Fe3Mn2Ge (No. 194), partner: Zn(0001), face: (0 0 1) / r2SCAN meta-GGA / adhesion work on the Zn(0001) surface (r2SCAN meta-GGA) 2.88 J m-2